## HfZrO4 in Pc, Al substituting for Zr next to Al substituting for Zr, ordered arrangement of the alloy atoms
HSE06 results
total magnetic moment in charge state -2: 0 μ_B

## GaN, Li substituting for Ga next to As substituting for N
HSE06 results
remark: As_N–Li_Ga(+4) can rearrange into a lower defect; As_N–Li_Ga(+4) may not be converged; As_N–Li_Ga can rearrange into a lower defect; a lower state of As_N–Li_Ga(+4) may be missing
total magnetic moment in charge state +4: 0 μ_B

## beta-Ga2O3 in C2/m, Hf on Ga's site next to Zr on Ga's site
HSE06 results
total magnetic moment in charge state +2: 0 μ_B

## hexagonal La2O3 in P-3m1, O-site vacancy next to Zr substituting for La
HSE06 results
total magnetic moment in charge state +2: 1 μ_B

## α-quartz SiO2, Ga substituting for Si next to B substituting for Si
HSE06 results
remark: the host may rearrange around B_Si–Ga_Si(0)
total magnetic moment in charge state 0: 0 μ_B

## monoclinic HfO2, Y substituting for Hf next to W substituting for Hf
HSE06 results
total magnetic moment in charge state +1: 0 μ_B
total magnetic moment in charge state 0: 1 μ_B
total magnetic moment in charge state -1: 2 μ_B
total magnetic moment in charge state -2: 3 μ_B

## monoclinic ZrO2 in P21/c, Si on Zr's site next to interstitial F
HSE06 results
remark: the host may rearrange around Si_Zr–F_i(0); Si_Zr–F_i can rearrange into a lower defect
total magnetic moment in charge state 0: 1 μ_B

## beta-Si3N4, O substituting for N next to O substituting for N
HSE06 results
remark: some electrons of O_N–O_N(-3) may be the host's own
total magnetic moment in charge state -3: 1 μ_B

## GaAs, antisite Ga on the As sublattice next to Be substituting for Ga
HSE06 results
remark: another spin is within 0.1 eV
total magnetic moment in charge state +1: 0 μ_B

## CuAu-I ordered InGaAs2 in P-4m2, Sn on In's site next to interstitial H, an ordered alloy
HSE06 results
total magnetic moment in charge state +2: 0 μ_B
total magnetic moment in charge state 0: 0 μ_B

## ZnO, Mg substituting for Zn next to Mg substituting for Zn
HSE06 results
total magnetic moment in charge state 0: 0 μ_B

## wurtzite AlN in P63mc, vacancy of Al next to interstitial H
HSE06 results
remark: another spin is within 0.1 eV
total magnetic moment in charge state +1: 1 μ_B
total magnetic moment in charge state 0: 2 μ_B

## sinoite (Si2N2O), H in an interstitial position next to C substituting for N
HSE06 results
total magnetic moment in charge state 0: 0 μ_B

## c-BAs, B-site vacancy next to antisite As on the B sublattice
HSE06 results
total magnetic moment in charge state +1: 2 μ_B
total magnetic moment in charge state 0: 1 μ_B
total magnetic moment in charge state -1: 0 μ_B

## InP, Cd substituting for In next to Cd substituting for In
HSE06 results
remark: the host may rearrange around Cd_In–Cd_In(+1)
total magnetic moment in charge state +1: 1 μ_B

## 4H-SiC in P63mc, Si on C's site next to interstitial N
HSE06 results
remark: Si_C–N_i can rearrange into a lower defect
total magnetic moment in charge state +1: 0 μ_B
total magnetic moment in charge state -1: 0 μ_B